First-principles data

[DFT (r2SCAN)] Ba3MoO6 in #12, ε_biax = +1% in the (010) plane: longest distance from Ba to its first shell of neighbours = 2.787 Å, strain normal to the (010) plane = -0.959 %